{"compound": "copper chromium oxide (CuCrO3)", "space_group": "P-1, triclinic", "method": "r2SCAN+U", "size of the Cr NMR quadrupolar coupling CQ [MHz]": 19.0, "Cr NQR frequency ν_NQR (highest line) [MHz]": 10.7}
{"compound": "NaBa3PaO6", "space_group": "R-3c", "method": "r2SCAN meta-GGA", "size of the O NMR quadrupolar coupling CQ [MHz]": 1.21, "O NQR frequency ν_NQR (highest line) [MHz]": 0.360}
{"compound": "strontium nickel hydride (Sr2NiH6)", "space_group": "Cmce, orthorhombic", "method": "r2SCAN meta-GGA", "size of the Ni NMR quadrupolar coupling CQ [MHz]": 11.0, "Ni NQR frequency ν_NQR (highest line) [MHz]": 5.55}
{"compound": "CrSi2-type NbGe2", "method": "r2SCAN meta-GGA", "size of the Ge NMR quadrupolar coupling CQ [MHz]": 41.8, "Ge NQR frequency ν_NQR (highest line) [MHz]": 6.72}
{"compound": "niobium nickel germanide (NbNiGe)", "space_group": "I4/mmm, tetragonal", "method": "r2SCAN meta-GGA", "size of the Ni NMR quadrupolar coupling CQ [MHz]": 10.6, "Ni NQR frequency ν_NQR (highest line) [MHz]": 5.52, "electric field gradient (EFG) Vzz at germanium nuclei [×10²¹ V/m²]": 1.35, "ηQ(Ge)": 0.00, "size of the Ge NMR quadrupolar coupling CQ [MHz]": 6.38, "Ge NQR frequency ν_NQR (highest line) [MHz]": 1.06}
{"compound": "MgAg3Al", "space_group": "P21/c", "method": "r2SCAN meta-GGA", "size of the Al NMR quadrupolar coupling CQ [MHz]": 2.01, "Al NQR frequency ν_NQR (highest line) [MHz]": 0.539}
{"compound": "Mg3MnIr2", "space_group": "Fd-3m", "method": "r2SCAN meta-GGA", "size of the Mn NMR quadrupolar coupling CQ [MHz]": 24.0, "Mn NQR frequency ν_NQR (highest line) [MHz]": 7.21}
{"compound": "Cs2InSbI6", "space_group": "R-3, rhombohedral", "method": "r2SCAN+rVV10", "size of the In NMR quadrupolar coupling CQ [MHz]": 8.90, "In NQR frequency ν_NQR (highest line) [MHz]": 1.48, "electric field gradient (EFG) Vzz at iodine nuclei [×10²¹ V/m²]": 45.6, "ηQ(I)": 0.01, "size of the I NMR quadrupolar coupling CQ [MHz]": 759, "I NQR frequency ν_NQR (highest line) [MHz]": 228}
{"compound": "copper zinc osmium oxide (Cu2ZnOsO6)", "space_group": "C2/c, monoclinic", "method": "r2SCAN+U", "size of the Zn NMR quadrupolar coupling CQ [MHz]": 14.9, "Zn NQR frequency ν_NQR (highest line) [MHz]": 4.25}
{"compound": "C8H10Cu2F4N4O2", "space_group": "P21/c, monoclinic", "method": "r2SCAN+rVV10", "size of the O NMR quadrupolar coupling CQ [MHz]": 6.51, "O NQR frequency ν_NQR (highest line) [MHz]": 1.81}
{"compound": "nickel palladium aluminum fluoride (NiPdAlF6)", "space_group": "C2/c, monoclinic", "method": "r2SCAN+U", "size of the Al NMR quadrupolar coupling CQ [MHz]": 4.16, "Al NQR frequency ν_NQR (highest line) [MHz]": 1.23}
{"compound": "hafnium iridium germanide (Hf4Ir7Ge6)", "space_group": "Im-3m, cubic", "method": "r2SCAN meta-GGA", "size of the Ge NMR quadrupolar coupling CQ [MHz]": 5.00, "Ge NQR frequency ν_NQR (highest line) [MHz]": 0.834}
{"compound": "tantalum tungsten molybdenum boride (TaW2MoB4)", "space_group": "Pmm2, orthorhombic", "method": "r2SCAN meta-GGA", "size of the Mo NMR quadrupolar coupling CQ [MHz]": 1.36, "Mo NQR frequency ν_NQR (highest line) [MHz]": 0.392}
{"compound": "Li2SrCaI6", "space_group": "R3", "method": "r2SCAN+rVV10", "size of the Ca NMR quadrupolar coupling CQ [MHz]": 0.243, "Ca NQR frequency ν_NQR (highest line) [MHz]": 0.052}
{"compound": "Sr2NiAsN", "space_group": "P4/mmm, tetragonal", "method": "r2SCAN meta-GGA", "size of the Ni NMR quadrupolar coupling CQ [MHz]": 9.38, "Ni NQR frequency ν_NQR (highest line) [MHz]": 4.69, "electric field gradient (EFG) Vzz at arsenic nuclei [×10²¹ V/m²]": 22.9, "ηQ(As)": 0.00, "size of the As NMR quadrupolar coupling CQ [MHz]": 172, "As NQR frequency ν_NQR (highest line) [MHz]": 86.0}
{"compound": "NaGdOSe", "space_group": "I-4m2", "method": "r2SCAN meta-GGA", "size of the Gd NMR quadrupolar coupling CQ [MHz]": 500, "Gd NQR frequency ν_NQR (highest line) [MHz]": 254, "electric field gradient (EFG) Vzz at selenium nuclei [×10²¹ V/m²]": -1.83, "ηQ(Se)": 0.99}
{"compound": "Ba5Bi2Sb", "space_group": "Pbam", "method": "r2SCAN+rVV10", "size of the Sb NMR quadrupolar coupling CQ [MHz]": 182, "Sb NQR frequency ν_NQR (highest line) [MHz]": 53.4}
{"compound": "CsBe2PH2", "space_group": "Cmcm", "method": "r2SCAN meta-GGA", "size of the Be NMR quadrupolar coupling CQ [MHz]": 0.341, "Be NQR frequency ν_NQR (highest line) [MHz]": 0.177, "electric field gradient (EFG) Vzz at phosphorus nuclei [×10²¹ V/m²]": 0.46, "ηQ(P)": 0.75, "electric field gradient (EFG) Vzz at hydrogen nuclei [×10²¹ V/m²]": -0.66, "ηQ(H)": 0.42}
{"compound": "intermetallic SrMg2Bi2", "space_group": "I4/mmm, tetragonal", "method": "r2SCAN+rVV10", "size of the Mg NMR quadrupolar coupling CQ [MHz]": 1.62, "Mg NQR frequency ν_NQR (highest line) [MHz]": 0.487, "electric field gradient (EFG) Vzz at bismuth nuclei [×10²¹ V/m²]": 17.5, "ηQ(Bi)": 0.00, "size of the Bi NMR quadrupolar coupling CQ [MHz]": 178, "Bi NQR frequency ν_NQR (highest line) [MHz]": 29.7}
{"compound": "cesium sodium mercury fluoride (CsNaHgF6)", "space_group": "P312, trigonal", "method": "r2SCAN meta-GGA", "size of the Na NMR quadrupolar coupling CQ [MHz]": 1.41, "Na NQR frequency ν_NQR (highest line) [MHz]": 0.705, "electric field gradient (EFG) Vzz at fluorine nuclei [×10²¹ V/m²]": 20.4, "ηQ(F)": 0.06}
{"compound": "YCu2Sb2O4Se2", "space_group": "I4/mmm, tetragonal", "method": "r2SCAN+rVV10", "size of the O NMR quadrupolar coupling CQ [MHz]": 4.79, "O NQR frequency ν_NQR (highest line) [MHz]": 1.29, "electric field gradient (EFG) Vzz at selenium nuclei [×10²¹ V/m²]": -3.33, "ηQ(Se)": 0.00}
{"compound": "Ca2OClF", "space_group": "C2/m", "method": "r2SCAN meta-GGA", "size of the Cl NMR quadrupolar coupling CQ [MHz]": 2.98, "Cl NQR frequency ν_NQR (highest line) [MHz]": 1.51, "electric field gradient (EFG) Vzz at fluorine nuclei [×10²¹ V/m²]": -1.70, "ηQ(F)": 0.32}
{"compound": "strontium iron aluminum oxide (Sr2FeAlO6)", "space_group": "Fm-3m, cubic", "method": "r2SCAN+U", "size of the O NMR quadrupolar coupling CQ [MHz]": 7.38, "O NQR frequency ν_NQR (highest line) [MHz]": 2.21}
{"compound": "Pd6Cu2Sb", "space_group": "C2/m", "method": "r2SCAN meta-GGA", "size of the Sb NMR quadrupolar coupling CQ [MHz]": 62.6, "Sb NQR frequency ν_NQR (highest line) [MHz]": 18.7}
{"compound": "intermetallic Sc2MgNb", "space_group": "Cmmm, orthorhombic", "method": "r2SCAN meta-GGA", "size of the Mg NMR quadrupolar coupling CQ [MHz]": 7.18, "Mg NQR frequency ν_NQR (highest line) [MHz]": 2.09, "electric field gradient (EFG) Vzz at niobium nuclei [×10²¹ V/m²]": -6.00, "ηQ(Nb)": 0.42, "size of the Nb NMR quadrupolar coupling CQ [MHz]": 46.4, "Nb NQR frequency ν_NQR (highest line) [MHz]": 7.63}
{"compound": "cesium actinium cobalt oxide (CsAcCoO4)", "space_group": "P21/m, monoclinic", "method": "r2SCAN+U", "size of the Co NMR quadrupolar coupling CQ [MHz]": 58.2, "Co NQR frequency ν_NQR (highest line) [MHz]": 12.4, "electric field gradient (EFG) Vzz at actinium nuclei [×10²¹ V/m²]": -24.0, "ηQ(Ac)": 0.99}
{"compound": "Ir2InGa2", "space_group": "P4/mbm", "method": "r2SCAN meta-GGA", "size of the Ga NMR quadrupolar coupling CQ [MHz]": 25.2, "Ga NQR frequency ν_NQR (highest line) [MHz]": 13.5}
{"compound": "K3TiOF5", "space_group": "Cm, monoclinic", "method": "r2SCAN meta-GGA", "size of the O NMR quadrupolar coupling CQ [MHz]": 1.66, "O NQR frequency ν_NQR (highest line) [MHz]": 0.490}
{"compound": "titanium gallium silicide (Ti4GaSi)", "space_group": "P4/mcc, tetragonal", "method": "r2SCAN meta-GGA", "size of the Ga NMR quadrupolar coupling CQ [MHz]": 22.8, "Ga NQR frequency ν_NQR (highest line) [MHz]": 11.4, "electric field gradient (EFG) Vzz at silicon nuclei [×10²¹ V/m²]": 4.00, "ηQ(Si)": 0.00}
{"compound": "titanium cobalt germanide (TiCoGe)", "space_group": "P-62m, hexagonal", "method": "r2SCAN meta-GGA", "size of the Ge NMR quadrupolar coupling CQ [MHz]": 27.5, "Ge NQR frequency ν_NQR (highest line) [MHz]": 4.43}
{"compound": "potassium lithium thorium selenide (KLiThSe3)", "space_group": "Cmcm, orthorhombic", "method": "r2SCAN+rVV10", "size of the Li NMR quadrupolar coupling CQ [MHz]": 0.044, "Li NQR frequency ν_NQR (highest line) [MHz]": 0.023, "electric field gradient (EFG) Vzz at thorium nuclei [×10²¹ V/m²]": -14.1, "ηQ(Th)": 0.95, "size of the Th NMR quadrupolar coupling CQ [MHz]": 1057, "Th NQR frequency ν_NQR (highest line) [MHz]": 282}
{"compound": "titanium molybdenum arsenide (TiMoAs2)", "space_group": "P-3m1, trigonal", "method": "r2SCAN meta-GGA", "size of the Mo NMR quadrupolar coupling CQ [MHz]": 2.54, "Mo NQR frequency ν_NQR (highest line) [MHz]": 0.763, "electric field gradient (EFG) Vzz at arsenic nuclei [×10²¹ V/m²]": -3.98, "ηQ(As)": 0.00, "size of the As NMR quadrupolar coupling CQ [MHz]": 29.9, "As NQR frequency ν_NQR (highest line) [MHz]": 15.0}